Calculated properties

Pt3Ni3Ge4 (space group No. 8) was studied in DFT-PBEsol, where its unit-cell volume equals 287.7 Å³ and its number of atoms in the cell equals 20.
Within DFT-r2SCAN, Ag2Cu2TiTe4 (space group No. 121) is found to have a unit-cell volume of 479.1 Å³ and a number of formula units Z of 2.
W6C5 (space group C2/m) was studied in DFT-PBEsol, where its unit-cell volume equals 237.3 Å³ and its number of atoms in the cell equals 22.
Sn (space group No. 63) was studied in PET-MAD-S 1.6 (machine-learned potential), where its unit-cell volume equals 284.3 Å³ and its number of atoms in the cell equals 8.
Within DFT-r2SCAN, CaNi2As2 (space group No. 139) is found to have a unit-cell volume (10 atoms) of 163.4 Å³.
YCr2S4 (space group No. 74) was studied in DFT-r2SCAN, where its unit-cell volume equals 571.2 Å³ and its number of formula units Z equals 4.
Within DFT-r2SCAN, K2Ag4In3 (space group No. 12) is found to have a unit-cell volume (Z = 2) of 528.3 Å³.
wurtzite GaN was studied in PBE0, where its unit-cell volume equals 45.44 Å³ and its number of atoms in the cell equals 4.
3R-InSe was studied in SCAN, where its unit-cell volume (hexagonal axes, 12 atoms) equals 362.9 Å³ and its volume per atom equals 30.24 Å³.
Within B3LYP, Pb7HgTi8O24 (space group No. 99) is found to have a unit-cell volume (40 atoms) of 569.2 Å³ and a volume per atom of 14.23 Å³.
MoAl5 (space group P6322) was studied in DFT-r2SCAN, where its unit-cell volume equals 181.2 Å³ and its number of formula units Z equals 2.
Within DFT-r2SCAN, Ba3CdNb2O9 (space group No. 164) is found to have a unit-cell volume (Z = 1) of 218.6 Å³.
Within SCAN, InLaPd2 (space group No. 166) is found to have a unit-cell volume (hexagonal axes) of 266.3 Å³ and a number of atoms in the cell of 12.
KBa2O6Br (space group No. 148) was studied in GAM, where its unit-cell volume (hexagonal axes) equals 476.8 Å³ and its number of formula units Z equals 3.
ZnVO3 (space group P-1) was studied in r2SCAN+U, where its unit-cell volume (10 atoms) equals 103.7 Å³.
Ac3LuO4Se2 (space group No. 8) was studied in DFT-PBEsol, where its unit-cell volume (20 atoms) equals 416.6 Å³.
Cu2ZnTiS4 (space group No. 82) was studied in DFT-r2SCAN, where its unit-cell volume (Z = 2) equals 330.1 Å³.
CuGaGe (space group No. 216) was studied in PET-OMAD-S (machine-learned potential), where its unit-cell volume (12 atoms) equals 194.1 Å³.
LiLaTi2O6 (space group I-42m) was studied in BLYP, where its unit-cell volume (20 atoms) equals 238.7 Å³ and its volume per atom equals 11.94 Å³.
Within DFT-HSE06, NbN (space group No. 225) is found to have a unit-cell volume (Z = 4) of 84.00 Å³.
Within DFT-r2SCAN, MnC4N6 (space group Pnnm) is found to have a unit-cell volume (Z = 2) of 340.3 Å³.
Within DFT-r2SCAN, RhCuBe2 (space group P4/mmm) is found to have a unit-cell volume of 40.76 Å³, a number of atoms in the cell of 4 and a volume per atom of 10.19 Å³.
Ag3Sn6As (space group No. 11) was studied in DFT-r2SCAN, where its unit-cell volume equals 2270 Å³ and its number of formula units Z equals 8.
TiAs2 (space group No. 12) was studied in DFT-r2SCAN, where its unit-cell volume (Z = 4) equals 209.6 Å³ and its volume per atom equals 17.47 Å³.
Within r2SCAN+rVV10, AgGaTeI2 (space group Cm) is found to have a unit-cell volume (10 atoms) of 337.7 Å³ and a volume per atom of 33.77 Å³.
Within PBE+D3(BJ), In4Te2SeS (space group No. 6) is found to have a unit-cell volume of 252.6 Å³, a number of formula units Z of 1 and a volume per atom of 31.57 Å³.
RbCaBr2I (space group No. 51) was studied in PBEsol+D3(BJ), where its unit-cell volume (Z = 2) equals 368.5 Å³.
Within EAM (force field), Ta3Pd (space group No. 223) is found to have a unit-cell volume (8 atoms) of 146.7 Å³.
Within revTPSS, AgCuAl2Se4 (space group No. 38) is found to have a unit-cell volume (16 atoms) of 368.5 Å³ and a volume per atom of 23.03 Å³.
Within rVV10, VSn4S10 (space group No. 164) is found to have a unit-cell volume (15 atoms) of 338.0 Å³.
Mo4S5Se2Te (space group Pm) was studied in rVV10, where its unit-cell volume equals 244.0 Å³ and its number of formula units Z equals 1.
Within DFT-r2SCAN, Sm2Te3 (space group No. 62) is found to have a unit-cell volume of 639.4 Å³ and a number of formula units Z of 4.